Simulation summary

Calculations on ordered InSb0.75P0.25 (Cm) (ε_[001] = +2%, uniaxial) with DFT (r2SCAN) yield a longest Sb–neighbour distance in the first coordination sphere of 2.888 Å and a mean lateral strain ε_lat of -0.522 %.